Calculated properties

1. Cr2Mo3V7 (I4/mmm): r2SCAN site moments (Cr) -1.53 μB
2. UMgF6 (Fm-3m): r2SCAN+U site moments (U) 1.67 μB
3. FeRbTeO6 (P312): r2SCAN+U site moments (Fe) 2.77 μB
4. ZnPd3Ni (C2/m): r2SCAN site moments (Ni) 1.03 μB
5. AuK2TeO6 (C2/m): r2SCAN site moments (Au) 0.13 μB
6. LaYBi (I4/mmm): r2SCAN+rVV10 site moments (La) 0.15 μB, site moments (Y) 0.12 μB
7. Cs2LiPuCl6 (Fm-3m): r2SCAN+U site moments (Pu) 4.70 μB
8. RhRu2V3 (P4/mmm): r2SCAN site moments (Ru) -0.25 μB, site moments (Rh) 0.37 μB
9. ZrScP (Pnma): r2SCAN site moments (Sc) 0.07 μB
10. Th6NiCl15 (Im-3m): r2SCAN+rVV10 site moments (Ni) 0.32 μB, site moments (Th) 0.03 μB
11. ZnLiF4 (P21/c): r2SCAN site moments (Zn) 0.30 μB
12. VOI2Br (C2/m): r2SCAN+rVV10 site moments (V) 0.52 μB, site moments (O) -0.07 μB, site moments (Br) -0.05 μB
13. ScFeRhIr (F-43m): r2SCAN site moments (Fe) 3.54 μB, site moments (Rh) 0.70 μB, site moments (Ir) 0.62 μB
14. CoMnTi (Imma): r2SCAN site moments (Ti) -1.04 μB, site moments (Mn) 2.98 μB, site moments (Co) 1.56 μB
15. Nb3Co2Si (Fd-3m): r2SCAN site moments (Nb) 0.05 μB, site moments (Co) 1.22 μB
16. Ru6NiV5 (Immm): r2SCAN site moments (Ni) -0.61 μB
17. TaAmBa2O6 (R-3): r2SCAN site moments (Am) 5.36 μB